Compound; Space group; Method; Remark; Maximum zone-center phonon frequency (no LO-TO splitting) [1/cm]
WPd3; I4/mmm; PET-OMat-S (machine-learned potential); without LO-TO splitting; 211